Computed values

Ca4NiO6 in R-3c, element: Ca / r²SCAN, harmonic / 1D u_rms(Ca) at 298 K (r2SCAN): 0.076 Å